{"compound": "trigonal Pt2SrO6", "space_group": "No. 162", "system": "temp. 300 K", "method": "r2SCAN meta-GGA", "frequency below which heat is carried (50%) [cm-1]": 62, "frequency below which heat is carried (90%) [cm-1]": 181}
{"compound": "tetragonal BeMgSi2As4", "space_group": "No. 82", "method": "r2SCAN meta-GGA", "volume [Å³/atom]": 21.1}
{"compound": "tetragonal MgLiCsPo2", "space_group": "No. 119", "method": "HSE06 hybrid DFT", "calculated band gap [eV]": 2.28}
{"compound": "tetragonal SnPt3La", "space_group": "No. 99", "system": "v_Pt (q = 0) (10-fold site), 30-atom cell, chemical potentials of the pure elements", "method": "mBEEF", "remark": "doubtful: it includes the strain energy of another functional's geometry", "formation energy [eV]": 1.72}
{"compound": "Ca2Ir2Ga", "space_group": "Immm", "method": "r2SCAN meta-GGA", "shear modulus [GPa]": 43.1, "Young's modulus [GPa]": 113, "Poisson ratio": 0.31, "density [g/cm³]": 8.70, "hydrostatic bulk modulus [GPa]": 96.0, "universal anisotropy index": 0.74}
{"compound": "orthorhombic Zn7Co5Ca", "space_group": "No. 44", "method": "r2SCAN meta-GGA", "formation energy [eV/atom]": -0.10}
{"compound": "orthorhombic Al6Sr2O11", "space_group": "No. 58", "method": "r2SCAN meta-GGA", "electronic permittivity": 2.89, "ionic permittivity": 7.82, "refractive index": 1.70, "birefringence": 0.011, "reflectance below the gap": 0.067, "electronic polarisability [Å³ per formula unit]": 20.8}
{"compound": "LuTaGe4", "space_group": "Amm2", "method": "DFT (PBEsol)", "remark": "doubtful: it relaxed to a cell whose proportions differ from the given one's by over 8%", "lowest optical phonon at the zone centre (negative if imaginary) [cm⁻¹]": 79.09}
{"compound": "TiSnF6", "space_group": "C2/m", "method": "r2SCAN meta-GGA", "energy above hull [meV/atom]": 45, "cohesive energy [eV/atom]": 4.82, "density [g/cm³]": 3.33, "formation energy with spin-orbit coupling [eV/atom]": -3.159}
{"compound": "monoclinic CdHgO2", "space_group": "No. 12", "system": "mobile electrons", "method": "r²SCAN + SOC", "remark": "The undoped crystal's own electrons and holes change the coefficient by 10 μV/K or more up to 10¹⁸ per cm³ at 900 K, and the second set's often at heavier doping and lower temperature too. Those values hang on the gap, and on giving electrons and holes the same relaxation time. r2SCAN usually makes a gap too narrow. HSE06 gives these bands a gap of 1.97 eV", "Seebeck coefficient at 900 K (doping 1e+18 per cm³) [μV/K]": -464, "Seebeck coefficient at 900 K (doping 1e+19 per cm³) [μV/K]": -324, "Seebeck coefficient at 900 K (doping 1e+20 per cm³) [μV/K]": -145}
{"compound": "tetragonal Mn2CoZnMgLiO8", "space_group": "No. 78", "method": "HSE06 hybrid DFT", "largest atomic moment [μB]": 2.57, "magnetisation [T]": 0.52}
{"compound": "interface between Al(111) and YF3(010) (β-YF3 structure)", "method": "r²SCAN+rVV10 with HSE06 band edges", "electron barrier [eV]": 2.96}
{"compound": "monoclinic C6H14F2MoN2O4", "space_group": "No. 15", "method": "r²SCAN+rVV10", "electron effective mass [m_e]": 26.00}
{"compound": "RbTl2Sn2I7", "space_group": "Imm2", "method": "r²SCAN+rVV10", "field gradient Vzz (Rb) [×10²¹ V/m²]": -1.54, "field gradient's asymmetry (Rb)": 0.44, "quadrupole coupling size (Rb) [MHz]": 4.96, "highest NQR line (Rb) [MHz]": 2.56, "field gradient Vzz (Tl) [×10²¹ V/m²]": 4.85, "field gradient's asymmetry (Tl)": 0.80}
{"compound": "monoclinic Cd2Mg2Te3S", "space_group": "No. 8", "method": "r2SCAN meta-GGA", "formation energy [eV/atom]": -0.91}
{"compound": "Sc6In2O", "space_group": "Fm-3m", "system": "dilute Rh solute", "method": "r2SCAN meta-GGA", "remark": "it replaces In", "heat of solution at saturation [eV]": 0.89, "change of volume [Å³ per solute atom]": -10.2}
{"compound": "Ca3As4", "space_group": "Fdd2", "method": "r²SCAN+rVV10", "elastic constant (C44) [GPa]": 31.9, "elastic constant (C55) [GPa]": 23.9, "elastic constant (C66) [GPa]": 33.3}
{"compound": "monoclinic VZrS4", "space_group": "No. 10", "method": "HSE06+D3(BJ)", "magnetic moment [μB/atom]": 0.17}
{"compound": "Pd9AuSb2", "space_group": "P4/mmm", "method": "r2SCAN meta-GGA", "interband ε2 (0.5 eV)": 73, "interband ε2 (0.75 eV)": 56, "interband ε2 (1 eV)": 65, "interband ε2 (1.25 eV)": 62, "interband ε2 (1.5 eV)": 41, "interband ε2 (2 eV)": 26}
{"compound": "cubic AlNa3H6", "space_group": "No. 225", "method": "r2SCAN meta-GGA", "nearest neighbours (Al–H) [Å]": 1.74, "nearest neighbours (Na–H) [Å]": 2.11}
{"compound": "orthorhombic Pd3Te2(110) with a fcc Ag(111) overlayer", "method": "r²SCAN+rVV10", "work of separation [J/m²]": 1.80, "shortest distance across [Å]": 2.67, "contact potential [eV]": -0.542}
{"compound": "Sr2CaWO6", "space_group": "Fm-3m", "system": "electrons", "method": "r²SCAN + SOC", "Seebeck coefficient at 300 K (doping 1e+18 per cm³) [μV/K]": -656, "Seebeck coefficient at 300 K (doping 1e+19 per cm³) [μV/K]": -459, "Seebeck coefficient at 300 K (doping 1e+20 per cm³) [μV/K]": -266, "Seebeck coefficient at 300 K (doping 1e+21 per cm³) [μV/K]": -102}
{"compound": "tetragonal SnAl2Pd7", "space_group": "No. 139", "method": "r2SCAN meta-GGA", "remark": "metallic, and in good metals electrons carry most of the heat", "bulk over shear modulus": 3.28, "longitudinal sound speed [km/s]": 4.74, "transverse sound speed [km/s]": 2.21, "mean sound speed [km/s]": 2.48, "Debye temperature [K]": 293, "minimum lattice thermal conductivity [W/(m K)]": 0.80}
{"compound": "tetragonal Sn4Ga5", "space_group": "No. 139", "method": "r2SCAN meta-GGA", "field gradient Vzz (Sn) [×10²¹ V/m²]": -2.88, "field gradient's asymmetry (Sn)": 0.47}